- NbRhSn in F-43m: r²SCAN mean force-constant self-term for Nb 198 N/m, mean force-constant self-term for Rh 218 N/m, mean force-constant self-term for Sn 186 N/m
- TiCuGe in Pnma: r²SCAN mean force-constant self-term for Ti 132 N/m, mean force-constant self-term for Cu 120 N/m, mean force-constant self-term for Ge 186 N/m
- C2H8CaO6P2 in No. 15: r2SCAN+rVV10 mean force-constant self-term for Ca 127 N/m, mean force-constant self-term for H 218 N/m, mean force-constant self-term for C 784 N/m, mean force-constant self-term for P 977 N/m, mean force-constant self-term for O 380 N/m
- Ni3Ba2F10 in No. 12: r2SCAN+U mean force-constant self-term for Ba 95 N/m, mean force-constant self-term for Ni 244 N/m, mean force-constant self-term for F 103 N/m
- PtCaSr3O6 in No. 167: r²SCAN mean force-constant self-term for Sr 118 N/m, mean force-constant self-term for Ca 183 N/m, mean force-constant self-term for Pt 646 N/m, mean force-constant self-term for O 162 N/m
- V3Te in Pm-3n: r²SCAN mean force-constant self-term for V 178 N/m, mean force-constant self-term for Te 243 N/m
- C10H20CaN2O8S2 in No. 2: r2SCAN+rVV10 mean force-constant self-term for Ca 139 N/m, mean force-constant self-term for C 829 N/m, mean force-constant self-term for O 385 N/m, mean force-constant self-term for N 826 N/m, mean force-constant self-term for H 230 N/m, mean force-constant self-term for S 1198 N/m
- K3B6O10Cl in No. 160: r²SCAN mean force-constant self-term for K 43 N/m, mean force-constant self-term for B 598 N/m, mean force-constant self-term for O 443 N/m, mean force-constant self-term for Cl 21 N/m
- MnCu3Se4 in No. 121: r²SCAN mean force-constant self-term for Cu 84 N/m, mean force-constant self-term for Mn 127 N/m, mean force-constant self-term for Se 116 N/m
- CrAlIn2O6 in No. 146: r2SCAN+U mean force-constant self-term for In 276 N/m, mean force-constant self-term for Al 269 N/m, mean force-constant self-term for Cr 361 N/m, mean force-constant self-term for O 226 N/m
- tolbachite (CuCl2): r2SCAN+rVV10 mean force-constant self-term for Cu 130 N/m, mean force-constant self-term for Cl 90 N/m
- Mn4Cu3SrO12 in No. 204: r2SCAN+U mean force-constant self-term for Sr 198 N/m, mean force-constant self-term for Cu 219 N/m, mean force-constant self-term for Mn 360 N/m, mean force-constant self-term for O 211 N/m